{"compound": "CaAu3Si", "space_group": "P4/nmm", "system": "(100) surface", "method": "DFT (r2SCAN)", "vacuum work function [eV]": 4.34}